First-principles data

Calculations on As(0001) (R3̄m) on ZrPtGe(001) (Pnma) with r2SCAN+rVV10 yield a work of separation of 1.33 J/m², a shortest distance across of 2.41 Å and a contact potential of -0.05 eV.

Calculations on Mg2IrGa in P63/mmc with r²SCAN yield an elastic constant (C11) of 194 GPa, an elastic constant (C12) of 107 GPa, an elastic constant (C13) of 61.7 GPa, an elastic constant (C33) of 129 GPa and an elastic constant (C44) of 40.5 GPa.

With r2SCAN+rVV10 with HSE06 band edges, we obtain for H vacancy in C14H13N5O5 in P-1 (site 2i at 0.32 0.48 0.48, in equilibrium with the phases into which the crystal would decompose) (remark: further charges may be stable) a formation energy with Fermi level at valence band top (charge +1) of 0.07 eV and a formation energy with Fermi level at valence band top (charge 0) of 0.92 eV.

With r2SCAN+rVV10, we obtain for NaSc5Te8 in C2/m a formation energy of -1.39 eV/atom.

With r2SCAN+rVV10, we obtain for Ag3Hg2In3Se8 in P-4 a volume of 27.9 Å³/atom.

Calculations on Mg₄Ag₃Zn₂ in C2/m with r²SCAN yield a states at the Fermi level of 0.26 per eV per atom.

With r²SCAN, we obtain for CsCl-type OsSi a bulk modulus of 319 GPa.

With r²SCAN, we obtain for BaSc(BO₃)₂ in C2/c a distance to the next valence band of its spin of 0.00 eV and a distance to the valence top of the other spin of 0.26 eV.

Calculations on V₅CoSi₂ in P4̄m2 with TM (remark: doubtful: it includes the strain energy of another functional's geometry) yield a formation energy of -0.57 eV/atom.

With r²SCAN, we obtain for LiBaSF in P4/nmm a density of 4.072 g/cm³, a mean distance to the nearest neighbour of 2.554 Å, a lattice constant a of 4.178 Å, a lattice constant c of 9.128 Å and a mean distance from the Li site to its 8 nearest neighbours of 2.720 Å.

Calculations on RhAuZn₂ in I4/mmm with r²SCAN yield a mean Bader charge (Rh) of -0.44 e, a mean Bader charge (Au) of -0.65 e and a mean Bader charge (Zn) of 0.55 e.

Calculations on Y₂Co₇ in R3̄m with r²SCAN yield a density of 7.57 g/cm³, an energy above competing phases of 35 meV/atom and a cohesive energy of 4.68 eV/atom.